crystal  space group  theory  states at the Fermi level [per eV per atom]
La₃Au₂Zn₃  Cmcm, #63  r2SCAN  0.79
Ta₃Cr₈Si₈  Pnma, #62  r2SCAN  0.54